First-principles data

[r2SCAN+rVV10] InN2H5F2 in P2_1/c: average electron effective mass = 0.45 m₀